r2SCAN + SOC run on monoclinic Ca3Al2P4 (C2/c, no. 15) finished: undoped thermopower S at 900 K with relaxation time inversely proportional to the DOS = 576 μV K⁻¹